First-principles data

TiNb$_2$N$_3$ [P$\bar{6}$m2] | PBEsol (remark: doubtful) | resistivity from phonons at 300 K (in the basal plane) 24.47 μΩ cm | resistivity from phonons at 300 K (along c) 114.0 μΩ cm | electron-phonon coupling constant λ 0.265 | electrons' mean free path at 300 K 7.545 nm
BaSn5 [P6/mmm] | phonons alone in r2SCAN, at 300 K | mean free path of electrons at 300 K in r2SCAN 2.9 nm